First-principles data

Within r2SCAN meta-GGA, LiSr<sub>3</sub>RuO<sub>6</sub> (R-3c) is found to have a volume of 14 A^3/atom.
Ta<sub>4</sub>W<sub>3</sub>Mn (P4/mmm) was studied in r2SCAN meta-GGA, where its CIELAB lightness L* equals 77, its a* equals 1, its b* coordinate in CIELAB colour space equals 0.00 and its C* equals 1.
Cd5Hg3Se6Te2 (R3m) (+1.5% uniaxial strain along [1-100]) was studied in HISS, where its volume equals 30 A^3/atom.
Within r2SCAN+rVV10, AlOCl (Pmmn) (temp. 600 K) is found to have a lattice thermal conductivity (k<sub>L</sub>) of 9.4 W m-1 K-1, a lattice contribution to thermal conductivity in the isotopically pure limit of 9.5 W m-1 K-1, a lattice contribution to the thermal conductivity with 100 nm grains of 6.1 W m-1 K-1, a phonon thermal diffusivity of 3.6 mm²/s, a ρc_v of 2.59 MJ/(m³ K) and a mode-heat-capacity-weighted average anharmonic linewidth as a percentage of frequency of 4.2.